HSE03 gives tetragonal Ti2Co2Pd2GaAl (P-4m2) a volume of 14 A^3/atom.
r2SCAN+rVV10 gives rhombohedral Na2Ba2Mg15 (R-3m) a volume of 27 A^3/atom.